formula & functional & lowest zone-center optical phonon frequency (negative if imaginary) [cm^-1] & mean coefficient of linear thermal expansion at T = 300 K [10⁻⁶/K] & linear thermal expansion coefficient perpendicular to the c axis at 300 K [10⁻⁶/K] & linear thermal expansion coefficient parallel to the c axis at 300 K [10⁻⁶/K] & Grüneisen coefficient at a temperature of 300 K & isobaric heat capacity at 300 K [J/(mol K)] \\
\hline
D022-TiGa3 & PET-OMAD-S (machine-learned potential) & 113.1 & 14.28 & 11.54 & 19.77 & 1.741 & 96.32 \\